Formula	Symmetry	Method	Net moment per formula unit [μB]
OZr₂	Pnnm	DFT-r2SCAN	0.00
RaFe₂O₃(OH)₂·9H₂O	P1̄	r2SCAN+U+rVV10	0.00